Li4Ag4SeS3 (space group Cm, No. 8) by PBEsol → volume of the conventional unit cell (24 atoms) 425.2 Å³, volume per atom 17.72 Å³
SrLaPd2As2 (space group C2/m, No. 12) by HSE06 → volume of the conventional unit cell 276.1 Å³, number of formula units Z 2
LaHgHfAs3 (space group P21/m, No. 11) by HSE06 → volume of the conventional unit cell (12 atoms) 280.3 Å³, volume per atom 23.36 Å³
InAlN2 (space group P-4m2) by PBEsol → volume of the conventional unit cell (4 atoms) 50.95 Å³, volume per atom 12.74 Å³
K4SiO4 (space group C2/c) by r2SCAN → volume of the conventional unit cell 634.0 Å³, number of formula units Z 4
PbYCuO3 (space group Cmcm, No. 63) by r2SCAN → volume of the conventional unit cell (24 atoms) 388.1 Å³
Hf2VS3Se3 (space group P3m1) by rVV10 → volume of the conventional unit cell 203.1 Å³, number of atoms in the cell 9
Sc4CAs2 (space group I4/mmm, No. 139) by WC → volume of the conventional unit cell (14 atoms) 256.7 Å³, volume per atom 18.34 Å³
HfZrN2 (space group P4/mmm, No. 123) by PBE → volume of the conventional unit cell (4 atoms) 47.61 Å³
strontium (Sr) (space group Im-3m, No. 229) by r2SCAN+rVV10 → volume of the conventional unit cell (2 atoms) 108.9 Å³
As3GaN4 (space group P3m1, No. 156) by MACE-MPA-0 (machine-learned potential) → volume of the conventional unit cell 123.3 Å³, number of atoms in the cell 8, volume per atom 15.41 Å³
WInO4 (space group P21/c) by r2SCAN → volume of the conventional unit cell 145.9 Å³, number of formula units Z 2